Computed values

Formula & Space group & Functional & Result \\
\hline
ζ-Cu10Sn3 & P6_3/m, #176 & r2SCAN & unit cell volume 359.8 Å³; number of atoms in the cell 26 \\
Ga2TeS & Ima2, #46 & PBEsol & unit cell volume 374.5 Å³; number of formula units Z 4 \\
Ba3SnHf2O9 & P4/mmm, #123 & MACE-MPA-0 (machine-learned potential) & unit cell volume (15 atoms) 221.9 Å³ \\
Sr6MgZr(BO3)6 & R-3, #148 & r2SCAN & unit cell volume (hexagonal axes) 1173 Å³; number of formula units Z 3; volume per atom 12.22 Å³ \\
K2LiCrH6 & P-3m1, #164 & WC & unit cell volume 137.2 Å³; number of formula units Z 1 \\
Si5Ge11 & Pm, #6 & SevenNet-l3i5 (machine-learned potential) & unit cell volume 362.5 Å³; number of formula units Z 1 \\
Cs2KNbSe4 & P2_12_12_1, #19 & HSEsol & unit cell volume 1162 Å³; number of atoms in the cell 32; volume per atom 36.31 Å³ \\
CaCl2 & Fm-3m & PBEsol & unit cell volume 290.7 Å³; number of atoms in the cell 12 \\
NaTiW3Si8N16 & P-6m2, #187 & r2SCAN & unit cell volume (Z = 1) 328.0 Å³ \\
AgCu2NbSe4 & P-42m & HSE06 & unit cell volume (Z = 1) 206.4 Å³ \\
NiCu2Sn4 & C2/m, #12 & SevenNet-0 (machine-learned potential) & unit cell volume (14 atoms) 271.9 Å³ \\
tin(IV) oxide (SnO2) & Fddd, #70 & PBEsol & unit cell volume 1099 Å³; number of formula units Z 16; volume per atom 22.89 Å³ \\
Sc6WC6 & R-3, #148 & r2SCAN & unit cell volume (hexagonal axes) 517.1 Å³; number of atoms in the cell 39 \\
CoAlSi & F-43m, #216 & r2SCAN & unit cell volume 162.2 Å³; number of formula units Z 4 \\
alpha-Zr2N2S & - & PBEsol & unit cell volume (Z = 1) 71.28 Å³ \\
germanium disulphide (GeS2) & P4_2/nmc, #137 & r2SCAN & unit cell volume (Z = 2) 139.5 Å³ \\